We ran GGA-PBEsol on Ni6MgP4 (P-6m2) and found that its volume of the conventional unit cell is 128.2 Å³ and its number of formula units Z is 1. When AlScN2 (Pmc21) is calculated with HSE, the volume of the conventional unit cell is 96.64 Å³ and the number of atoms in the cell is 8. When SnSe2 (I4/mcm) is calculated with r²SCAN, the volume of the conventional unit cell (12 atoms) is 310.7 Å³. When CdZnPtPd3 (I4/mmm) is calculated with r²SCAN, the volume of the conventional unit cell is 367.1 Å³ and the number of formula units Z is 4. When Zn7MgO8 (P3m1) is calculated with rigid-ion Morse (force field), the volume of the conventional unit cell is 186.9 Å³ and the number of formula units Z is 1. When Al3In4LiAs6Te2 (P-4m2) is calculated with r²SCAN+rVV10, the volume of the conventional unit cell (16 atoms) is 430.9 Å³. When ZnCd3O4 (P-43m) is calculated with revPBE, the volume of the conventional unit cell is 127.9 Å³ and the number of formula units Z is 1. We ran r²SCAN on PdNiSi2 (P4/mmm) and found that its volume of the conventional unit cell (Z = 1) is 49.72 Å³. When monoclinic GaTe is calculated with HSE, the volume of the conventional unit cell is 804.5 Å³ and the number of atoms in the cell is 24. We ran LDA on bcc Ge and found that its volume of the conventional unit cell is 36.42 Å³, its number of atoms in the cell is 2 and its volume per atom is 18.21 Å³. When Fe4CaO8 (R-3m) is calculated with GGA-PBEsol, the volume of the conventional unit cell (hexagonal axes) is 436.3 Å³ and the number of formula units Z is 3. When Cd2PdRh (Fm-3m) is calculated with r²SCAN, the volume of the conventional unit cell is 264.3 Å³, the number of atoms in the cell is 16 and the volume per atom is 16.52 Å³. We ran GGA-PBEsol on spinel Ni2GeO4 and found that its volume of the conventional unit cell (56 atoms) is 551.4 Å³. We ran LDA on β-HgS and found that its volume of the conventional unit cell (8 atoms) is 193.8 Å³. We ran r²SCAN on MgHfIrIn (F-43m) and found that its volume of the conventional unit cell (Z = 4) is 290.4 Å³. When Al2CuAg (Imm2) is calculated with PET-OMat-S (machine-learned potential), the volume of the conventional unit cell (Z = 2) is 121.6 Å³.